DFT results

Zn2Y2Cu2As3P (Cm) by PBEsol -> cell volume V 368.9 Å³, number of formula units Z 2
FeLa2BaO6 (R-3, rhombohedral) by r²SCAN -> cell volume V (hexagonal axes) 449.3 Å³, number of formula units Z 3
Zr2Y3N4 (P-3m1, trigonal) by LAK -> cell volume V (9 atoms) 141.0 Å³, volume per atom 15.67 Å³
PtBa2O4 (Cmmm, orthorhombic) by PBEsol -> cell volume V (14 atoms) 266.9 Å³, volume per atom 19.07 Å³
TaNi2Te2 (Pnma) by r²SCAN -> cell volume V (Z = 4) 415.6 Å³
YSi3 (I4/mmm) by r²SCAN -> cell volume V (32 atoms) 565.2 Å³, volume per atom 17.66 Å³
WNi3Pt12 (P4/mmm) by r²SCAN -> cell volume V (Z = 1) 232.8 Å³
B2AlSb3 (P3m1) by LDA -> cell volume V (12 atoms) 250.3 Å³
La2O2(SO4) (C2/c) by AM05 -> cell volume V 489.6 Å³, number of formula units Z 4
ZnCd3Te4 (P-43m, cubic) by PBE+D3(BJ) -> cell volume V 260.9 Å³, number of formula units Z 1
Hg2ZnSeTe2 (I-4m2) by PBEsol -> cell volume V 364.3 Å³, number of atoms in the cell 12, volume per atom 30.35 Å³
C4H8N3O4As (P1, triclinic) by PET-MAD-S 1.6+D3(BJ) (machine-learned potential) -> cell volume V (20 atoms) 193.8 Å³
Ti2ZrNbSi4 (Pm, monoclinic) by MACE-MPA-0 (machine-learned potential) -> cell volume V 126.0 Å³, number of formula units Z 1, volume per atom 15.75 Å³
CO2 (Pa-3, cubic) by r²SCAN -> cell volume V 173.5 Å³, number of formula units Z 4
Ta2NbWS8 (Imm2) by rev-vdW-DF2 -> cell volume V (24 atoms) 450.2 Å³, volume per atom 18.76 Å³
Li2SiSe3 (Cc, monoclinic) by AM05 -> cell volume V 559.5 Å³, number of atoms in the cell 24